Task: estimate the r2SCAN result for Li(O2)4 (space group R-3m).
Answer: shear modulus 11.2 GPa, Young's modulus 28.3 GPa, Poisson ratio 0.26, density 2.05 g/cm³, hydrostatic bulk modulus 19.2 GPa and universal anisotropy index 0.39